First-principles data

When Ti4Ir5Cu (P4/mmm) is calculated with DFT-r2SCAN, the mean net atomic charge of Ti from Bader analysis is 1.59 e, the mean net atomic charge of Ir from Bader analysis is -1.30 e and the mean net atomic charge of Cu from Bader analysis is 0.18 e.
We ran DFT-r2SCAN on Zr2TiSi2 (P4/mbm) and found that its unit-cell edge length a is 6.868 Å, its lattice parameter c is 3.752 Å, its density ρ is 5.377 g/cm^3 and its average nearest-neighbour interatomic distance is 2.599 Å.
When MgHf2In3 (Cmmm) is calculated with DFT-r2SCAN, the theoretical energy gap is 0.00 eV.
When magnesium iodate (P21) is calculated with DFT-r2SCAN (remark: without LO-TO splitting), the maximum zone-center phonon frequency (no LO-TO splitting) is 853 cm^-1.